Simulation summary

PBEsol with spin–orbit coupling predicts that trigonal NbHf2C3 (P-3m1) has a temperature coefficient of resistivity at 300 K of 0.47 % per K, a resistivity ρ at T = 77 K of 2.0 μΩ-cm, a 300 K resistivity of a 8 nm line along the most conductive of the three axes of 41 μΩ-cm, a current-weighted electron mean free path at 300 K of 6.5 nm, a transport relaxation time τtr (Drude model, 300 K) of 9.9 fs and an electronic part of the thermal conductivity at 300 K derived from the electrical resistivity via the W–F law of 33 W/mK.